Computed values

Compound, Space group, Case, Method, Calculated energy band gap [eV], expt.
barium strontium titanium oxide (Ba₇SrTi₈O₂₄), I4mm, -, r2SCAN+U, 2.4, -
cesium calcium cadmium iodide (Cs₂CaCdI₆), P-3m1, -, HSE06, 3.2, -
Pd2RhTe6, C2/m, -, r2SCAN+rVV10, 0.0, -
beryllium mercury cadmium sulfide (BeHgCdS₃), Imm2, using the BeHgZnS₃ cell parameters, r2SCAN, 1.6, -
Sr4PbTe4Se, Cm, -, DSH, 2.6, -
FrP₃O₈, P-3, -, HSE06, 6.9, -
anatase-type ZrO₂, -, -, r2SCANh, 5.4, ZrO2 (phase not stated): band gap 5.8 eV (indirect)
A-site-ordered perovskite CeCu₃Cr₄O₁₂, -, -, HSE06, 0.7, -
Ba₂Ni₃Ga intermetallic, Pmm2, -, optB88-vdW, 0.0, -
strontium selenide (SrSe₃), P-42₁m, -, PBEsol+D3, 1.0, -
NaEuAs2O7, C2, -, r2SCAN, 0.7, -
magnesium bromide (MgBr₂), P-3m1, -, HSE06, 5.6, band gap 8.2 eV
NbMo₂Pt₂Al₄ intermetallic, C222, under 4 GPa, r2SCAN+SOC, 0.0, -
rubidium beryllium phosphide (RbBeP), P-6m2, -, DD-RSH-CAM, 1.9, -
SrBi2Ta2O9, I4/mmm, -, G0W0 with spin-orbit coupling, 3.2, SrBi2Ta2O9 (Cmc21): band gap 3.94 eV (photoconductivity)
Pt14AgSb, Cmmm, -, r2SCAN, 0.0, -